Calculated properties

| crystal | space group | system | theory | calculated VBM–CBM gap [eV] |
|---|---|---|---|---|
| CoCu$_2$Al$_4$ | C2/m | +1% biaxial strain in the (001) plane | DFT-HSE06 | 0.00 |